Computed values

formula & symmetry & system & method & remark & result \\
\hline
F₁₂K₆Pt & R3̄ & - & r2SCAN & - & first-neighbor distance r(Pt–F) 1.95 Å; nearest-neighbour F–F distance 2.35 Å; first-neighbor distance r(K–F) 2.57 Å \\
IrP₂Sc₆ & P6̄2m & - & r2SCAN & - & density of states at the Fermi energy 0.51 per eV per atom \\
ZnTeO4 & P2/c & - & r2SCAN+rVV10 & - & E_f -1.3 eV atom⁻¹ \\
Cu₂NbO₂₄P₆V₃ & P1 & - & r2SCAN+U & - & mean Cu Bader volume 13.6 Å^3; mean Nb Bader volume 8.8 Å^3; mean V Bader volume 7.6 Å^3; mean P Bader volume 2.8 Å^3; mean O Bader volume 15.5 Å^3 \\
O₃RuSr & R3̄c & copper dissolved at low concentration & r2SCAN & it replaces Ru & heat of solution ΔH_sol at the solubility limit -0.30 eV; solute misfit volume 2.0 Å³ per solute atom; magnetic moment m of the solute 0.4 μB \\
Ag(100) on SrNbO₃(010) & - & - & r2SCAN+rVV10 & - & work of separation 1.35 J m-2; shortest interatomic distance across the interface 2.55 Å; ΔΦ (film relative to the substrate) 2.34 eV \\
C₂Nb₄SnTe & P6̄m2 & - & r2SCAN & - & plasma frequency 4.39 eV; rms Fermi velocity ⟨v_F²⟩^(1/2) 4.77 ×10⁵ m/s; resistivity–mean free path product (ρλ) 14.6 ×10⁻¹⁶ Ω m²; smallest intraband plasma frequency 3.68 eV; maximum Drude plasma frequency 4.71 eV; electrical resistivity times electron mean free path (ρ·λ) for transport along the best axis 11.7 ×10⁻¹⁶ Ω m² \\
Pd5AgZn6 & Cmmm & - & r2SCAN & - & EFG V_zz (Ag) 6.77 ×10²¹ V/m²; asymmetry parameter of the electric field gradient at Ag 0.08 \\